- D0a Cu₃Al(001)/tetragonal Zn₃P₂(001): r2SCAN+rVV10 shortest distance across 2.27 Å, interface dipole 0.278 eV
- ordered Mg₀.₅Hg₀.₅Te [Pmn2₁, orthorhombic]: r2SCAN+rVV10 hole mass (along a) 0.18 m_e, hole mass (along c) 0.85 m_e, hole mass (along b) 21 m_e
- a-Sb₂₃As₁₆Te₆₁: a learned potential density 5.853 g/cm³, number density 29.914 atoms/nm³, mean coordination 2.953
- Ti₃AlN₂ MAX phase: DFT (r2SCAN) resistivity times mean free path along worst axis 31.4 ×10⁻¹⁶ Ω m²
- W3MoSe6S2 [P3m1], electrons: HSE06+SOC Seebeck coefficient at 600 K (doping 1e+18 per cm³) -489 μV/K, Seebeck coefficient at 600 K (doping 1e+19 per cm³) -292 μV/K, Seebeck coefficient at 600 K (doping 1e+20 per cm³) -103 μV/K
- CrMnTe₃ [R-3, rhombohedral]: r2SCAN+rVV10 (remark: metallic, and in good metals electrons carry most of the heat) bulk over shear modulus 2.37, longitudinal sound speed 3.75 km/s, transverse sound speed 1.95 km/s, mean sound speed 2.18 km/s, Debye temperature 220 K, minimum lattice thermal conductivity 0.49 W/(m K)
- InAu₂FeO₆ [C2/c, monoclinic]: r2SCAN+U energy of formation -1.0 eV per atom
- crystalline TaWC2 on amorphous HfO2: r2SCAN with HSE06 band edges (remark: a learned potential made the glass; doubtful) hole barrier 3.887 eV
- TiInNaF₆ [P312, trigonal]: DFT (r2SCAN) energy of formation -3.2 eV per atom
- BaAlGe [P-6m2], Al and Ge on each other's sites, charge: 0: DFT (r2SCAN) energy to exchange two nearby atoms 0.55 eV
- C₁₀H₈N₆ [P2₁/c, monoclinic]: r2SCAN+rVV10 energy above hull 273 meV/atom, cohesive energy 5.10 eV/atom, density 1.54 g/cm³
- beta-boron oxide [Cmc2₁, orthorhombic], temperature: 300 K: DFT (r2SCAN) frequency below which heat is carried in 100 nm grains (50%) 245 cm-1, frequency below which heat is carried in 100 nm grains (90%) 477 cm-1
- ZnMg₂O₃ [I4/mmm, tetragonal], +0.8% [001] uniaxial strain: TM energy relative to the unstrained cell 0.388 meV/atom, uniaxial stress, positive in tension 1.832 GPa
- Na8HfP4 [Fd-3m]: DFT (r2SCAN) mean Bader basin volume (Na) 11.0 Å³, mean Bader basin volume (Hf) 15.4 Å³, mean Bader basin volume (P) 51.7 Å³
- Ga₃RuLa [Pm-3m, cubic]: DFT (r2SCAN) unscreened plasma energy of free electrons 2.62 eV, lowest plasmon 13.27 eV, sunlight absorbed by an opaque piece 54 %, daylight through a 10 nm film 31 %, mean interband ε2 from 800 to 2500 nm 21
- Ni5CuAl4 [P4/mmm]: DFT (r2SCAN) density 6.688 g/cm³, mean distance to the nearest neighbour 2.459 Å, lattice constant a 2.871 Å, lattice constant c 14.01 Å, mean distance from the Al site to its first shell of neighbours 2.572 Å
- ZrCa₆O₈ [Fm-3m, cubic]: DFT (r2SCAN) vibrational free energy (50 K) 58 meV/atom, vibrational free energy (100 K) 57 meV/atom, vibrational free energy (200 K) 48 meV/atom, vibrational free energy (298 K) 32 meV/atom, vibrational free energy (600 K) -56 meV/atom, vibrational free energy (1000 K) -229 meV/atom
- HfCu₂Te₂Se [C2/m, monoclinic], Fe(Hf) center: r2SCAN with HSE06 band edges (remark: further charges may be stable) unpaired electrons (charge -1) 5, unpaired electrons (charge -2) 4
- GaIn₂La₃ [P-3m1, trigonal], under uniaxial strain of +1.5% in the [11-20] direction, other dimensions fixed: DFT (PBEsol) calculated band gap 0.0 eV
- ordered Cd₀.₂₅Hg₀.₇₅O [Pm, monoclinic], ε_biax = -1% in the (010) plane: optB86b-vdW energy relative to the unstrained cell 1.565 meV/atom, mean in-plane stress, positive in tension -1.502 GPa
- ordered In₀.₂Al₀.₈Sb [I-4, tetragonal], (100)-oriented surface, slab thickness = 14.8 Å: DFT (r2SCAN) surface ionization energy 4.8 eV
- MnCoS₄ [P2₁/c, monoclinic]: DFT (r2SCAN) plasma frequency 1.39 eV, rms Fermi velocity 2.18 ×10⁵ m/s, resistivity times mean free path 67.9 ×10⁻¹⁶ Ω m², lowest plasma frequency 1.22 eV, highest plasma frequency 1.50 eV, resistivity times mean free path along best axis 65.1 ×10⁻¹⁶ Ω m²
- CuPt₃Sr₂ [R-3m, rhombohedral]: DFT (r2SCAN) elastic constant (C11) 195 GPa, elastic constant (C12) 83.3 GPa, elastic constant (C13) 70.1 GPa, elastic constant (C33) 181 GPa, elastic constant (C44) 36.6 GPa, elastic constant (C14) 4.4 GPa
- inverse spinel nickel aluminate [Imma, orthorhombic]: r2SCAN+U elastic constant (C11) 368 GPa, elastic constant (C12) 105 GPa, elastic constant (C13) 141 GPa, elastic constant (C22) 389 GPa, elastic constant (C23) 191 GPa, elastic constant (C33) 259 GPa
- Gd₂Si₂O₇ (gadolinium pyrosilicate) [P2₁/c, monoclinic]: DFT (r2SCAN) (remark: without LO-TO splitting) top optical phonon 1105 cm⁻¹
- RuY₇S₅ [Cmc2₁, orthorhombic]: DFT (r2SCAN) states at the Fermi level 0.43 per eV per atom
- U₂TlLi₃Se₆ [C2/m, monoclinic]: r2SCAN+rVV10 site moments (U) 1.97 μB
- Zn₂Mg₃Y₂ [C2/m, monoclinic]: DFT (r2SCAN) field gradient Vzz (Y) 2.15 ×10²¹ V/m², field gradient's asymmetry (Y) 0.21, field gradient Vzz (Zn) 2.50 ×10²¹ V/m², field gradient's asymmetry (Zn) 0.44, quadrupole coupling size (Zn) 7.38 MHz, highest NQR line (Zn) 2.14 MHz
- Fe2RhPd9 [P4/mmm]: DFT (r2SCAN) nearest neighbours (Fe–Pd) 2.71 Å, nearest neighbours (Pd–Pd) 2.72 Å, nearest neighbours (Rh–Pd) 2.74 Å
- BaPtP₂O₈ [C2/m, monoclinic], electrons: HSE06+SOC Seebeck coefficient at 300 K (doping 1e+18 per cm³) -692 μV/K, Seebeck coefficient at 300 K (doping 1e+19 per cm³) -494 μV/K, Seebeck coefficient at 300 K (doping 1e+20 per cm³) -298 μV/K, Seebeck coefficient at 300 K (doping 1e+21 per cm³) -116 μV/K
- Rh₂YGe₂ [P4/nmm, tetragonal]: DFT (r2SCAN) absorption of a small sphere in water (400 to 700 nm) 22 μm²/μm³, absorption of a small sphere in water (700 to 1350 nm) 6.1 μm²/μm³
- InSe₃ [P1, triclinic]: HSE06+SOC undoped conductivity over relaxation time (900 K) 0.0018 ×10¹⁸ per Ω m s